Compound & Symmetry & Theory & Remark & Volume [Å³ per atom] \\
\hline
Mg3Ir2ZnSi2 & P3m1 & MS-PBEl & - & 16.2 \\
MgMn₂B₂ & I4/mmm, no. 139 & HSE06 & doubtful: it relaxed to a cell whose proportions differ from the given one's by over 8% & 12.4 \\